Calculated properties

Q: What does DFT (r2SCAN) give for the 99Ru Mössbauer spectrum of Mo2Ru6B in Fm-3m?
A: The δ(Ru) relative to metallic Ru is -0.01 mm/s, the Ru quadrupole coupling constant is -0.43 mm/s, the electric field gradient V_zz at Ru is -5.50 ×10²¹ V/m² and the asymmetry parameter η of the Ru EFG tensor is 0.00.

Task: estimate the r2SCAN+rVV10 result for 99Ru Mössbauer spectroscopy of AgRuSb6 in C2/m.
Answer: δ(Ru) relative to metallic Ru -0.46 mm/s, Ru quadrupole coupling constant 0.21 mm/s, electric field gradient V_zz at Ru 2.75 ×10²¹ V/m² and asymmetry parameter η of the Ru EFG tensor 0.43

Q: What does DFT (r2SCAN) give for 99Ru Mössbauer spectroscopy of RuY2Ge in Amm2?
A: The δ(Ru) relative to metallic Ru is -0.19 mm/s, the Ru quadrupole coupling constant is -0.60 mm/s, the electric field gradient V_zz at Ru is -7.71 ×10²¹ V/m² and the asymmetry parameter η of the Ru EFG tensor is 0.64.